First-principles data

DySbOSe2 in Pmn21 / r2SCAN meta-GGA / unit-cell volume: 229.2 Å³ / number of atoms in the cell: 10
Cu2NiSn in Fm-3m / optB86b-vdW / unit cell volume: 219.0 Å³ / number of formula units Z: 4 / volume per atom: 13.69 Å³
CaZn3O4 in Amm2, no. 38 / PBEsol+D3(BJ) / cell volume (16 atoms): 212.5 Å³ / volume per atom: 13.28 Å³
Co3ZnGa3 in Pmma, no. 51 / r2SCAN meta-GGA / unit-cell volume: 181.0 Å³ / number of atoms in the cell: 14
GeOF2 in Pna2_1, no. 33 / r2SCAN meta-GGA / volume of the conventional unit cell: 241.9 Å³ / number of atoms in the cell: 16
YCo2Ni2Sn6 in Fmm2, no. 42 / DFT (PBEsol) / unit cell volume (Z = 4): 820.5 Å³ / volume per atom: 18.65 Å³
LaSiAs2P in P21 / r²SCAN0 / unit cell volume: 467.8 Å³ / number of atoms in the cell: 20
La2Ag2GeSi in P-6m2 / r2SCAN meta-GGA / unit cell volume: 143.6 Å³ / number of formula units Z: 1
SrPd2GaAl in I-4m2 / r2SCAN meta-GGA / cell volume: 201.9 Å³ / number of formula units Z: 2 / volume per atom: 20.19 Å³
Ga7P2As4Sb in R3m, no. 160 / r2SCAN meta-GGA / volume of the unit cell (hexagonal axes, 42 atoms): 959.3 Å³
WZ InP / r2SCAN meta-GGA / unit cell volume (4 atoms): 102.9 Å³
CdHgO2 in P3m1, no. 156 / SevenNet-l3i5 (machine-learned potential) / volume of the conventional unit cell: 71.28 Å³ / number of formula units Z: 1
ZrAuAl in P6_3mc, no. 186 / r2SCAN meta-GGA / volume of the conventional unit cell: 112.6 Å³ / number of formula units Z: 2 / volume per atom: 18.77 Å³
Cs2MgPu2Se6 in C2/m, no. 12 / r²SCAN+rVV10 / cell volume V: 739.4 Å³ / number of formula units Z: 2 / volume per atom: 33.61 Å³
HfNbC2 in P4/mmm / r2SCAN meta-GGA / unit cell volume (Z = 1): 47.39 Å³
InGaP2 in P3m1 / r2SCAN meta-GGA / cell volume V: 91.75 Å³ / number of formula units Z: 1
Ta2Nb2SiP7 in P1, no. 1 / DFT (PBEsol) / cell volume (Z = 1): 188.3 Å³
HfMoS2TeSe in Imm2, no. 44 / PET-MAD-S 1.6 (machine-learned potential) / unit cell volume (24 atoms): 556.3 Å³
CaAu2ZrS4 in Pc / DFT (PBEsol) / volume of the conventional unit cell: 352.5 Å³ / number of atoms in the cell: 16
YAuO in P4/nmm, no. 129 / MACE-MPA-0 (machine-learned potential) / volume of the conventional unit cell: 108.8 Å³ / number of atoms in the cell: 6
Tl4CaO3 in R-3m, no. 166 / HSE06 hybrid DFT / unit-cell volume (hexagonal axes): 521.5 Å³ / number of formula units Z: 3
La3YS6 in P2_1/m, no. 11 / r²SCAN+rVV10 / unit-cell volume: 481.4 Å³ / number of atoms in the cell: 20
Cs3TlCd2Ti2O8 in P-4, no. 81 / DFT-LDA / volume of the unit cell (Z = 1): 297.4 Å³
Nb8Pt in Fmmm, no. 69 / r2SCAN meta-GGA / cell volume (36 atoms): 632.8 Å³ / volume per atom: 17.58 Å³
CaZnTeO5 in C2/c, no. 15 / MACE-MPA-0 (machine-learned potential) / volume of the unit cell (Z = 4): 434.6 Å³ / volume per atom: 13.58 Å³
ScNb2Si2 in P4/mbm / r2SCAN meta-GGA / unit cell volume (Z = 2): 164.4 Å³
RbMgZrF7 in P2_1/m, no. 11 / r2SCAN meta-GGA / unit cell volume: 260.0 Å³ / number of atoms in the cell: 20
Cr3FeB2 in Fmm2, no. 42 / DFT (PBEsol) / unit cell volume: 213.3 Å³ / number of formula units Z: 4 / volume per atom: 8.887 Å³
YScCSe in P6_3mc, no. 186 / HSE06 hybrid DFT / cell volume V: 145.6 Å³ / number of atoms in the cell: 8 / volume per atom: 18.20 Å³
ordered Sn0.25Si0.75 in P3m1, no. 156 / DFT (PBEsol) / unit cell volume: 93.61 Å³ / number of atoms in the cell: 4
IrRuCo2 in P4/mmm, no. 123 / DFT (PBE) / volume of the conventional unit cell: 49.63 Å³ / number of formula units Z: 1
In5YN6 in P31m, no. 157 / PET-MAD-S 1.6 (machine-learned potential) / volume of the conventional unit cell (Z = 1): 192.2 Å³